Computed values

Gd$_{2}$CN$_{2}$O$_{2}$ [P$\bar{3}$m1] was studied in DFT-HSE06, where its volume of the unit cell (7 atoms) equals 101.9 Å³. SiTe$_{4}$ [P$\bar{4}$] was studied in DFT-r2SCAN, where its volume of the unit cell (Z = 1) equals 184.1 Å³ and its volume per atom equals 36.81 Å³. Within DFT-PBE, B20 RuGe is found to have a volume of the unit cell of 117.1 Å³ and a number of atoms in the cell of 8. Within DFT-PBEsol, YNiSi$_{3}$ [Cmmm] is found to have a volume of the unit cell (20 atoms) of 318.6 Å³. Within MACE-MPA-0 (machine-learned potential), NiCu$_{2}$Si [I4/mmm] is found to have a volume of the unit cell of 91.39 Å³ and a number of formula units Z of 2. Within HSEsol, HgCd3S2Te2 [P3m1] is found to have a volume of the unit cell (8 atoms) of 233.0 Å³. germanium [C2/m] was studied in DFT-PBEsol, where its volume of the unit cell (2 atoms) equals 37.98 Å³. AlHfVO$_{6}$ [P2/c] was studied in DFT-r2SCAN, where its volume of the unit cell (Z = 4) equals 356.0 Å³. ScIn$_{4}$N$_{5}$ [I$\bar{4}$m2] was studied in MS0, where its volume of the unit cell equals 310.9 Å³ and its number of formula units Z equals 2. Within DFT-r2SCAN, V$_{8}$O$_{19}$ [P1] is found to have a volume of the unit cell of 610.2 Å³ and a number of atoms in the cell of 54. Within r2SCAN+D3(BJ)-ATM, ZrTiC$_{2}$ [P4/mmm] is found to have a volume of the unit cell of 46.52 Å³ and a number of formula units Z of 1. SrPdSn2 [Cmcm] was studied in DFT-HSE06, where its volume of the unit cell equals 418.3 Å³, its number of atoms in the cell equals 16 and its volume per atom equals 26.14 Å³. Within r2SCAN+rVV10, rubidium bismuth double molybdate [Pccm] is found to have a volume of the unit cell of 372.0 Å³ and a number of atoms in the cell of 24. C$_{6}$H$_{12}$N$_{2}$PdS$_{4}$ [P$\bar{1}$] was studied in PET-OMat-S+D3(BJ) (machine-learned potential) (remark: doubtful: it relaxed to a cell whose proportions differ from the given one's by over 8%), where its volume of the unit cell (25 atoms) equals 277.3 Å³. Within DFT-HSE06, Y2ScGaN4 [Pmm2] is found to have a volume of the unit cell of 100.1 Å³ and a number of formula units Z of 1. MnNiAs$_{4}$ [P2/m] was studied in DFT-r2SCAN, where its volume of the unit cell equals 103.2 Å³ and its number of formula units Z equals 1. MgLaZnIn [F$\bar{4}$3m] was studied in AM05, where its volume of the unit cell (16 atoms) equals 380.2 Å³. Within vdW-DF3-opt2, NaIrTe2 [P63/mmc] is found to have a volume of the unit cell of 210.1 Å³, a number of atoms in the cell of 8 and a volume per atom of 26.27 Å³. Within DFT-r2SCAN, HfZrNi$_{2}$Ge$_{2}$ [P$\bar{4}$m2] is found to have a volume of the unit cell (6 atoms) of 99.48 Å³ and a volume per atom of 16.58 Å³. Within PET-OMAD-S (machine-learned potential), NaAlSe$_{2}$S [Cm] is found to have a volume of the unit cell (10 atoms) of 232.0 Å³. Within DFT-PBEsol, TeSO$_{4}$ [Ima2] is found to have a volume of the unit cell (Z = 4) of 354.7 Å³. lithium copper vanadate [Imma] was studied in r2SCAN+U, where its volume of the unit cell equals 283.6 Å³, its number of atoms in the cell equals 28 and its volume per atom equals 10.13 Å³. SiBAsO$_{6}$ [P2$_{1}$2$_{1}$2$_{1}$] was studied in r2SCAN+rVV10, where its volume of the unit cell equals 430.2 Å³ and its number of formula units Z equals 4. Sc$_{3}$Zr$_{2}$N$_{4}$ [R$\bar{3}$m] was studied in DFT-r2SCAN, where its volume of the unit cell (hexagonal axes, 27 atoms) equals 355.6 Å³ and its volume per atom equals 13.17 Å³. Within PET-OMat-S (machine-learned potential), PdCo$_{2}$Ni [P2$_{1}$/m] is found to have a volume of the unit cell (8 atoms) of 96.50 Å³. Within DFT (LDA), CdZn5S5O [P3m1] is found to have a volume of the unit cell of 217.1 Å³ and a number of atoms in the cell of 12. LaYGeN$_{2}$O$_{2}$ [P3m1] was studied in DFT-PBEsol, where its volume of the unit cell equals 116.0 Å³, its number of formula units Z equals 1 and its volume per atom equals 16.57 Å³. Within SevenNet-l3i5 (machine-learned potential), MnCoPd$_{3}$Fe$_{3}$ [P$\bar{4}$m2] is found to have a volume of the unit cell of 106.2 Å³, a number of atoms in the cell of 8 and a volume per atom of 13.27 Å³. Within DFT-HSE06, TiRhCuPb [F$\bar{4}$3m] is found to have a volume of the unit cell (16 atoms) of 255.5 Å³. CeSmN$_{2}$ [R$\bar{3}$m] was studied in DFT-r2SCAN, where its volume of the unit cell (hexagonal axes, Z = 6) equals 389.0 Å³. SrNiSi$_{2}$ [Cmcm] was studied in DFT-r2SCAN, where its volume of the unit cell equals 292.5 Å³ and its number of atoms in the cell equals 16. Within DFT-r2SCAN, CaCuBN [P4/nmm] is found to have a volume of the unit cell of 98.14 Å³ and a number of atoms in the cell of 8.